orthorhombic LaAgIn (Imm2, orthorhombic) by DFT-r2SCAN → hyperbolic bandwidth 0.00 eV, mean imaginary part of the interband dielectric function from 800 to 2500 nm 34
PdGa2 (Cmce) by DFT-r2SCAN → hyperbolic bandwidth 0.00 eV, mean imaginary part of the interband dielectric function from 800 to 2500 nm 40
tetragonal Sr2Ag3InGa4 (P-4m2, tetragonal) by DFT-r2SCAN → hyperbolic bandwidth 0.00 eV, mean imaginary part of the interband dielectric function from 800 to 2500 nm 36
tetragonal LaRhPdAs2 (P4/nmm, tetragonal) by DFT-r2SCAN → hyperbolic bandwidth 0.00 eV, mean imaginary part of the interband dielectric function from 800 to 2500 nm 26
tetragonal LaAu4Ge2 (P42/mnm, tetragonal) by DFT-r2SCAN → hyperbolic bandwidth 0.00 eV, mean imaginary part of the interband dielectric function from 800 to 2500 nm 36
hexagonal SrPt3Sn2 (P6/mmm, hexagonal) by DFT-r2SCAN → hyperbolic bandwidth 0.00 eV, mean imaginary part of the interband dielectric function from 800 to 2500 nm 28
tetragonal La5Ag4In (P4/mmm, tetragonal) by DFT-r2SCAN → hyperbolic bandwidth 0.00 eV, mean imaginary part of the interband dielectric function from 800 to 2500 nm 32
tetragonal ordered La2Mg0.5Zn2.5 (P4/mmm, tetragonal) by DFT-r2SCAN → hyperbolic bandwidth 0.00 eV, mean imaginary part of the interband dielectric function from 800 to 2500 nm 47
orthorhombic VW (Cmmm, orthorhombic) by DFT-r2SCAN → hyperbolic bandwidth 0.00 eV, mean imaginary part of the interband dielectric function from 800 to 2500 nm 27
BaNiAs2 (Cmcm) by DFT-r2SCAN → hyperbolic bandwidth 0.00 eV, mean imaginary part of the interband dielectric function from 800 to 2500 nm 25
tetragonal Pt5InTe (P4/mmm, tetragonal) by DFT-r2SCAN → hyperbolic bandwidth 0.00 eV, mean imaginary part of the interband dielectric function from 800 to 2500 nm 37
orthorhombic Ti3NbIr2 (Cmmm, orthorhombic) by DFT-r2SCAN → hyperbolic bandwidth 0.00 eV, mean imaginary part of the interband dielectric function from 800 to 2500 nm 42